Calculations on cubic GeTa [F-43m, #216] with RPBE yield a unit-cell volume (8 atoms) of 205.2 Å³. With SG4, we obtain for TaPSe [Immm] a unit cell volume of 202.4 Å³, a number of atoms in the cell of 12 and a volume per atom of 16.86 Å³. Calculations on tetragonal HgMg2SeTe2 [I-4m2, #119] with r2SCAN+SOC yield a volume of the conventional unit cell of 378.4 Å³ and a number of atoms in the cell of 12. With PET-MAD-S 1.6 (machine-learned potential), we obtain for orthorhombic F7Lu2Tl [Cmmm, #65] a cell volume V of 325.0 Å³ and a number of atoms in the cell of 20.